Calculated properties

Formula	Space group	Functional	Total spin moment per formula unit [μB]
AgAsCu2S4	I-4	HSE06+D3	0.00